Crystal & Symmetry & Functional & Remark & Result \\
\hline
monoclinic Nb₆C₅ & C2/m & r²SCAN+rVV10 & - & M_tot 0.00 μB per formula unit \\
Zr₇Ag₃₂SiSe₃₂ & I4̄2m & HSEsol & - & total magnetic moment 0.00 μB/formula unit \\
Mo2O3 & P4/mbm & r²SCAN+rVV10 & - & M_tot 0.00 μB per formula unit \\
PuScCdO₆ & P3̄1c & DFT (r2SCAN) & - & magnetic moment per formula unit 1.00 μB \\
tetragonal bilayer strontium ruthenate & - & PW91 & - & net moment 3.96 μB/formula unit \\
Li2Mo3Ir15 & C2/m & DFT (r2SCAN) & - & M_tot 0.00 μB per formula unit \\
W₄ON₅ & Cm & hybrid DFT (HSE06) & - & total magnetic moment 0.00 μB/formula unit \\
Bi2FeAlO6 & R3 & RPBE & not the ground state & M_tot 5.0 μB per formula unit \\
ZnIr₃Mg₂ & P6₃/mmc & DFT (r2SCAN) & the magnetic order is undecided & net moment per formula unit 0.00 μB \\
Pt₄Se₃Cl₂ & Pmmm & r²SCAN+rVV10 & - & net moment per formula unit 0.00 μB \\
schafarzikite-type zinc antimonite & - & DFT (r2SCAN) & - & total spin moment per formula unit 0.00 μB \\
Ni2ZrO5 & Pnnm & r²SCAN+U & - & net moment per formula unit 0.00 μB \\
Pd₂LaSi₂ & I4/mmm & DFT-PBEsol & - & total magnetic moment 0.00 μB/formula unit \\
defect stannite In₂HgTe₄ & - & DFT-PBE & - & total spin moment per formula unit 0.00 μB \\
Ni₁₃Fe₃ & P6̄m2 & DFT (r2SCAN) & - & magnetic moment per formula unit 18.41 μB \\
RuTiO₄ & P2₁/c & DFT (LDA) & - & total magnetic moment per formula unit 0.02 μB \\
Zn₄SbPI₂ & P2₁ & r²SCAN+rVV10 & - & total spin moment 0.00 μB per formula unit \\
CoCuAg8 & Cmmm & PBEsol+SOC & not the ground state & magnetic moment 1.38 μB/formula unit \\
InTi & Pm3̄m & vdW-DF-cx & doubtful & total magnetic moment 0.00 μB per formula unit \\
orthorhombic perovskite SZO & Pnma & DFT-PBE & - & net magnetic moment 0.00 μB/formula unit \\
Co₃Ni₂Cu & P4/mmm & vdW-DF-cx & - & magnetic moment 6.17 μB per formula unit \\
double perovskite lanthanum zinc titanate & - & hybrid DFT (HSE06) & - & net moment 0.00 μB/formula unit \\
Pd₄YLaBa₂ & Pmm2 & DFT (r2SCAN) & - & M_tot 0.00 μB per formula unit \\
Sn₃Ni₂Co₂Zr₃ & I4̄m2 & DFT-PBEsol & the magnetic order is undecided & magnetic moment per formula unit 0.00 μB \\